## BeFeGeO₄ (R3)
r²SCAN+U results
magnetic moment per formula unit: 0.00 μB

## Cr2B2C (Cmcm)
PBE results
net moment: 0.00 μB per formula unit